## KPbTiTaO6 (R3m)
DFT-r2SCAN results
cell volume V (hexagonal axes, Z = 3): 379.5 Å³

## Mg3Ga2S6 (R3)
DFT-r2SCAN results
unit cell volume (hexagonal axes): 760.3 Å³
number of atoms in the cell: 33

## Ca3SbPO8 (R3m)
DFT-PBEsol results
cell volume (hexagonal axes): 504.8 Å³
number of formula units Z: 3

## KBiGeS4 (P21/c)
DFT-r2SCAN results
unit-cell volume: 762.2 Å³
number of formula units Z: 4

## CsIr4B4 (P4_2/n)
DFT-r2SCAN results
cell volume V: 244.8 Å³
number of atoms in the cell: 18

## Mg2YBiO6 (R3)
DFT-HSE06 results
cell volume V (hexagonal axes, 30 atoms): 363.7 Å³
volume per atom: 12.12 Å³

## TlYSe2 (P6_3/mmc)
HSE06+D3 results
unit-cell volume: 220.2 Å³
number of atoms in the cell: 8

## Zr2AlN MAX phase
r²SCAN+rVV10 results
volume of the unit cell (Z = 2): 130.5 Å³

## Nb2MoCu (P4/mmm)
AM05 results
cell volume: 62.37 Å³
number of formula units Z: 1
volume per atom: 15.59 Å³

## MnFe2SiGe (P2/m)
PET-OMat-S (machine-learned potential) results
volume of the conventional unit cell: 255.3 Å³
number of atoms in the cell: 20
volume per atom: 12.76 Å³

## TiMo2Si6 (C222)
PET-MAD-S 1.6 (machine-learned potential) results
unit cell volume: 240.9 Å³
number of formula units Z: 2
volume per atom: 13.38 Å³

## CuTiGe (Pnma)
PET-MAD-S 1.6 (machine-learned potential) results
unit cell volume: 172.8 Å³
number of formula units Z: 4
volume per atom: 14.40 Å³

## ThW2Al20 (Fd-3m)
DFT-r2SCAN results
volume of the conventional unit cell (Z = 8): 3084 Å³
volume per atom: 16.76 Å³

## 2H-WSe2 (P6_3/mmc)
GFN1-xTB (tight binding) results
cell volume V (Z = 2): 113.1 Å³

## Li2Mg4Si2Te (P-3m1)
HSE06+D3 results
unit cell volume: 183.7 Å³
number of atoms in the cell: 9

## NiAs-type AlAs
GFN1-xTB (tight binding) results
remark: doubtful: it relaxed to a cell whose proportions differ from the given one's by over 8%
conventional cell volume: 66.91 Å³
number of formula units Z: 2

## MgHfCu4 (F-43m)
DFT-PBEsol results
unit cell volume (24 atoms): 336.8 Å³

## monoclinic BaCO3 (P2_1/m)
DFT-HSE06 results
volume of the unit cell: 158.8 Å³
number of formula units Z: 2

## NbW3C4 (Fmm2)
DFT-r2SCAN results
volume of the unit cell: 341.8 Å³
number of formula units Z: 4
volume per atom: 10.68 Å³

## LaTi2Sn (Cmcm)
DFT-r2SCAN results
unit cell volume: 394.1 Å³
number of atoms in the cell: 16
volume per atom: 24.63 Å³

## HfZrGeO6 (P3m1)
MACE-MPA-0 (machine-learned potential) results
unit cell volume: 94.94 Å³
number of formula units Z: 1

## KAuS (Cmcm)
DFT-PBEsol results
unit cell volume (12 atoms): 319.0 Å³

## ScWO4 (Cmmm)
TM results
volume of the conventional unit cell (Z = 2): 141.2 Å³
volume per atom: 11.77 Å³

## In2SnI4 (C2/m)
MACE-MPA-0 (machine-learned potential) results
conventional cell volume: 651.9 Å³
number of formula units Z: 2
volume per atom: 46.57 Å³

## InGaTeO6 (P-31c)
HSEsol results
unit-cell volume (18 atoms): 200.2 Å³

## ZrAuCuZn (F-43m)
DFT-r2SCAN results
volume of the unit cell (16 atoms): 261.0 Å³

## Pd2PtGa2 (C2)
DFT-r2SCAN results
volume of the conventional unit cell (Z = 4): 311.1 Å³

## TiMoSe2Te2 (P-6m2)
rVV10 results
unit cell volume (6 atoms): 147.0 Å³

## YTh2CN2 (P-3m1)
DFT-r2SCAN results
volume of the unit cell: 103.3 Å³
number of atoms in the cell: 6

## Y4CO3 (P2/c)
DFT-r2SCAN results
cell volume V (16 atoms): 232.2 Å³

## ordered MnS0.5Se0.5 (R-3m)
DFT-PBE results
unit-cell volume (hexagonal axes, 12 atoms): 217.5 Å³

## ZnHfTe (P4/nmm)
DFT-PBEsol results
conventional cell volume: 124.0 Å³
number of atoms in the cell: 6